Task: estimate the r2SCAN meta-GGA result for YCoAl3 [#62].
Answer: ρλ product along the least favorable axis 48.0 ×10⁻¹⁶ Ω m²

Task: estimate the r2SCAN meta-GGA result for ScTi2Pd9 [P4/mmm].
Answer: ρλ product along the least favorable axis 32.8 ×10⁻¹⁶ Ω m²

Task: estimate the r2SCAN meta-GGA result for Ca5Pt2Bi [I4/mcm].
Answer: ρλ product along the least favorable axis 44.7 ×10⁻¹⁶ Ω m²

Task: estimate the r2SCAN meta-GGA result for NiAs-type titanium(II) selenide.
Answer: ρλ product along the least favorable axis 31.5 ×10⁻¹⁶ Ω m²